Calculated properties

Au6Ag2Ge (Cmmm); DFT-r2SCAN; cell volume: 322.3 Å³; number of formula units Z: 2
Pt3Rh6Se16 (P3m1); r2SCAN+rVV10; unit cell volume (Z = 1): 483.5 Å³
MgZnCl4 (C2/m); PBE+D3(BJ); volume of the unit cell: 261.6 Å³; number of formula units Z: 2
Ta2Co (I4/mcm); BLYP; volume of the unit cell (Z = 4): 193.6 Å³
Sn3CdTe4 (Cmmm); DFT-PBEsol; unit cell volume (16 atoms): 476.7 Å³
Ta2Cr (I4/mmm); DFT-r2SCAN; unit-cell volume: 94.89 Å³; number of atoms in the cell: 6; volume per atom: 15.82 Å³
LiZrAsO5 (C2/c); r2SCAN+rVV10; cell volume V: 425.2 Å³; number of atoms in the cell: 32; volume per atom: 13.29 Å³
Pt8Co2ZnHg (I4/mmm); DFT-PBEsol; unit cell volume: 348.3 Å³; number of atoms in the cell: 24; volume per atom: 14.51 Å³
MgSO4 (I4_1/amd); DFT-r2SCAN; unit cell volume (Z = 4): 241.2 Å³
Ba6Ga2Sb (Immm); DFT-r2SCAN; unit cell volume (Z = 4): 1565 Å³
SrTiO3 (Amm2); DFT-PBE; cell volume (10 atoms): 124.3 Å³
Cs4Li2InGaCl12 (I4/mmm); PET-OMat-S (machine-learned potential); cell volume (40 atoms): 1186 Å³; volume per atom: 29.64 Å³
Y15FeO16(O2)8 (Cm); DFT-r2SCAN; unit cell volume (Z = 2): 1215 Å³
In2Ga3As2Sb3 (Imm2); DFT-r2SCAN; unit cell volume: 574.2 Å³; number of formula units Z: 2; volume per atom: 28.71 Å³
CaCu (Cmcm); DFT (LDA); unit cell volume: 171.2 Å³; number of atoms in the cell: 8
GeSi3O8 (C2); DFT-PBE; unit cell volume: 368.8 Å³; number of formula units Z: 2
MnFe2CoNi8 (C2/m); DFT-PBE; unit-cell volume: 268.3 Å³; number of atoms in the cell: 24
MgHg2Se3 (Cm); PET-OMat-S (machine-learned potential); unit cell volume (12 atoms): 353.2 Å³; volume per atom: 29.43 Å³
RbGaSb4 (Pnma); r2SCAN+rVV10; unit-cell volume: 809.5 Å³; number of formula units Z: 4
ZnScTlSSe3 (P1); DFT-r2SCAN; unit cell volume (Z = 1): 191.6 Å³
calcite-type CrBO3; DFT-r2SCAN; conventional cell volume (hexagonal axes, 30 atoms): 259.5 Å³
TiNbRu (I4mm); mBEEF; conventional cell volume (Z = 2): 93.44 Å³
MnCo2Pt (P4/mmm); mBEEF; volume of the unit cell: 52.14 Å³; number of formula units Z: 1; volume per atom: 13.03 Å³
ScAgAl (Amm2); DFT-HSE06; unit cell volume: 114.0 Å³; number of atoms in the cell: 6
RaCdSiTe4 (I222); HSE06+D3; volume of the conventional unit cell (Z = 2): 489.0 Å³; volume per atom: 34.93 Å³
Cs2NaAsBr5Cl (I4mm); MACE-MPA-0 (machine-learned potential); unit cell volume: 701.1 Å³; number of formula units Z: 2; volume per atom: 35.05 Å³
W6Mo4Tc3Al (P4/mmm); DFT-PBEsol; unit cell volume (14 atoms): 211.7 Å³
Co7O10 (C2/m); r2SCAN+rVV10; cell volume V (Z = 2): 318.6 Å³; volume per atom: 9.370 Å³
Pb3SnBeTe5 (R3m); DFT-PBEsol; unit cell volume (hexagonal axes, 30 atoms): 903.1 Å³
InAl5P5Sb (Cm); MACE-MPA-0 (machine-learned potential); unit cell volume (24 atoms): 550.0 Å³
Ni7Cd (Fm-3m); DFT-PBEsol; volume of the unit cell: 364.4 Å³; number of formula units Z: 4
Sr3Bi2Fe2O9 (Imm2); r2SCAN+U; unit-cell volume (32 atoms): 491.5 Å³